Calculated properties

Compound & Functional & Remark & Refractive index at 1550 nm \\
\hline
glassy Ge$_{37}$S$_{36}$Sb$_{27}$ & r2SCAN with HSE06's shift & a learned potential made the glass & 4.124 \\